* KNiIO6 (potassium nickel(IV) periodate) (P312): r²SCAN (remark: signs depend on the cell's orientation) e14 -0.04 C m⁻², e22 -0.25 C m⁻²
* Y3CuSiS7 (P63): r²SCAN (remark: signs depend on the cell's orientation) e14 -0.08 C m⁻², e15 -0.28 C m⁻², e31 -0.42 C m⁻², e33 1.52 C m⁻²
* gallium tin telluride (Ga2SnTe) (I-42d): r²SCAN+rVV10 and r²SCAN (remark: signs depend on the cell's orientation) e14 0.37 C m⁻², e36 0.37 C m⁻²
* cadmium zinc selenide (CdZn4Se5) (P3m1): r²SCAN (remark: signs depend on the cell's orientation) e15 -0.07 C m⁻², e22 0.07 C m⁻², e31 -0.08 C m⁻², e33 0.04 C m⁻²
* copper cadmium aluminum telluride (CuCdAlTe3) (Cm): r²SCAN+rVV10 and r²SCAN (remark: signs depend on the cell's orientation) e31 0.01 C m⁻², e32 0.02 C m⁻², e33 0.03 C m⁻², e35 -0.01 C m⁻²
* Mg2HgTe3 (Cc): r²SCAN+rVV10 and r²SCAN (remark: signs depend on the cell's orientation) e11 0.11 C m⁻², e12 -0.09 C m⁻², e13 -0.01 C m⁻², e15 0.08 C m⁻², e24 0.09 C m⁻², e26 -0.10 C m⁻²
* LiAlTe2 (lithium aluminum ditelluride) (I-42d): r²SCAN+rVV10 and r²SCAN (remark: signs depend on the cell's orientation) e14 0.05 C m⁻², e36 0.09 C m⁻²
* NaCaBe2(BO3)2F (Cc): r²SCAN (remark: signs depend on the cell's orientation) e31 0.14 C m⁻², e32 -0.10 C m⁻², e33 0.03 C m⁻², e35 0.22 C m⁻²
* Ba(AsF6)2 (barium hexafluoroarsenate) (P1): r²SCAN+rVV10 and r²SCAN (remark: signs depend on the cell's orientation) e11 0.02 C m⁻², e12 -0.01 C m⁻², e13 0.04 C m⁻², e14 -0.01 C m⁻², e15 -0.05 C m⁻², e16 -0.07 C m⁻²
* barium chromium oxide (Ba3CrO6) (Cmc21): r²SCAN (remark: signs depend on the cell's orientation) e15 0.00 C m⁻², e24 0.04 C m⁻², e31 -0.14 C m⁻², e32 -0.15 C m⁻², e33 -0.14 C m⁻²
* Cu3TaTeSe2S (Cm): r²SCAN (remark: signs depend on the cell's orientation) e31 -0.09 C m⁻², e32 0.15 C m⁻², e33 0.04 C m⁻², e35 0.02 C m⁻²
* magnesium bismuth antimonide (Mg3BiSb) (P3m1): r²SCAN+rVV10 and r²SCAN (remark: signs depend on the cell's orientation) e15 -0.07 C m⁻², e22 0.10 C m⁻², e31 -0.04 C m⁻², e33 -0.03 C m⁻²
* BiTeI (bismuth tellurium iodide) (P3m1): r²SCAN+rVV10 and r²SCAN (remark: signs depend on the cell's orientation) e15 0.10 C m⁻², e22 -0.28 C m⁻², e31 -0.16 C m⁻², e33 -0.25 C m⁻²
* magnesium zinc selenide (MgZn3Se4) (I-42m): r²SCAN (remark: signs depend on the cell's orientation) e14 -0.07 C m⁻², e36 -0.07 C m⁻²
* zincblende zinc monoselenide: r²SCAN (remark: signs depend on the cell's orientation) e14 0.00 C m⁻²; vs experimental value: piezoelectric coefficient e14 = 0.045 C/m² (cubic, magnitude only)
* C3H5N5O3Zn (Cc): r²SCAN+rVV10 and r²SCAN (remark: signs depend on the cell's orientation) e31 0.23 C m⁻², e32 -0.06 C m⁻², e33 -0.13 C m⁻², e35 0.24 C m⁻²